Computed values

Crystal & Symmetry & System & measured & Functional & Result \\
\hline
L10 NiPt & P4/mmm & double counting: fixed, bands: r2scan, kelvin: 600 & Pt0.5Ni0.5 (alloy, disordered fcc, Fm-3m): band gap = 0 eV (a metal, no gap) & r2SCAN+DMFT at 600 K with a fixed double counting, paramagnetic & paramagnet's gap by DMFT 0.0 eV; paramagnet's largest lasting local moment along one axis by DMFT 0.28 μB; largest instantaneous local moment along one axis by DMFT 1.05 μB \\
MgSc$_6$VN$_8$ (magnesium scandium vanadium nitride) & Fm-3m, no. 225 & double counting: following, bands: r2scan, kelvin: 600 & - & r2SCAN+DMFT at 600 K, paramagnetic & paramagnet's gap by DMFT 0.0 eV; paramagnet's largest lasting local moment along one axis by DMFT 0.60 μB; largest instantaneous local moment along one axis by DMFT 1.67 μB \\
intermetallic NiPd$_6$Sn & Fm-3m, no. 225 & double counting: fixed, bands: pbesol, kelvin: 600 & - & PBEsol+DMFT at 600 K with a fixed double counting, paramagnetic & paramagnet's gap by DMFT 0.0 eV; paramagnet's largest lasting local moment along one axis by DMFT 0.70 μB; largest instantaneous local moment along one axis by DMFT 1.07 μB \\
Ti5Fe3 & Immm & double counting: fixed, bands: pbesol, kelvin: 600 & - & PBEsol+DMFT at 600 K with a fixed double counting, paramagnetic & paramagnet's gap by DMFT 0.0 eV; mass enhancement by DMFT 1.24; electronic heat capacity coefficient γ by DMFT, per formula unit 16.9 mJ/(mol K²); paramagnet's largest lasting local moment along one axis by DMFT 0.18 μB; largest instantaneous local moment along one axis by DMFT 1.70 μB \\